[r2SCAN] RuBeLiO4 (space group Pnma): density = 4.76 g/cm³, cohesive energy = 5.14 eV/atom
[PBEsol] ordered RbCdBr2.5Cl0.5 (space group P4/m): density = 4.45 g/cm³
[r2SCAN] Mo4SiP3 (space group P-6m2): density = 7.22 g/cm³, energy above competing phases = 31 meV/atom, cohesive energy = 5.28 eV/atom, states at Fermi level = 0.46 per eV per atom
[r2SCAN] K3Ta3O12B2 (space group P-62m): density = 5.54 g/cm³, energy above competing phases = -17 meV/atom, cohesive energy = 6.51 eV/atom; vs lab value: density 5.61 g/cm³ (single crystal, measured density)
[r2SCAN] Ir2HfMg (space group Fm-3m): density = 15.25 g/cm³, energy above competing phases = -87 meV/atom, cohesive energy = 6.49 eV/atom, states at Fermi level = 0.05 per eV per atom
[rev-vdW-DF2] Pb3GeTe4 (space group R-3m): density = 7.67 g/cm³, energy above competing phases = 22 meV/atom
[r2SCAN+rVV10] HfAsSe (space group P4/nmm): density = 9.54 g/cm³, energy above competing phases = 138 meV/atom, cohesive energy = 5.22 eV/atom, states at Fermi level = 0.29 per eV per atom
[r2SCAN+U] cubic cesium manganese fluoride: density = 5.00 g/cm³, energy above competing phases = -20 meV/atom
[r2SCAN] Ga2Au2Sr (space group I4/mmm): density = 9.58 g/cm³, energy above competing phases = 31 meV/atom, cohesive energy = 3.47 eV/atom, states at Fermi level = 0.47 per eV per atom
[r2SCAN] RuNiMo2P2 (space group P-62m): density = 8.90 g/cm³, energy above competing phases = 12 meV/atom, cohesive energy = 5.39 eV/atom, states at Fermi level = 0.66 per eV per atom
[r2SCAN+U] Ba4CuFe3O12 (space group Im-3m): density = 6.50 g/cm³, energy above competing phases = 87 meV/atom, states at Fermi level = 0.45 per eV per atom
[r2SCAN] Al4Si2C5 (space group R-3m): density = 3.07 g/cm³, energy above competing phases = 72 meV/atom, cohesive energy = 5.79 eV/atom
[r2SCAN] Sn2Ga2Sr3 (space group Immm): density = 4.90 g/cm³, energy above competing phases = -4 meV/atom, cohesive energy = 3.23 eV/atom, states at Fermi level = 0.27 per eV per atom
[r2SCAN] Ta5O7 (space group I-4m2): density = 11.62 g/cm³, energy above competing phases = 81 meV/atom, cohesive energy = 7.43 eV/atom, states at Fermi level = 0.17 per eV per atom
[r2SCAN] boron phosphide (space group P-6m2): density = 3.342 g/cm³, mean distance to the nearest neighbour = 2.183 Å, lattice constant a = 3.022 Å, lattice constant c = 2.625 Å, shortest distance from B to another atom = 2.183 Å; vs lab value: BP (cubic, F-43m): density 2.97 g/cm³
[r2SCAN+rVV10] CuAgRb2Cl6 (space group Fm-3m): density = 3.85 g/cm³, cohesive energy = 3.09 eV/atom, states at Fermi level = 0.267 per eV per atom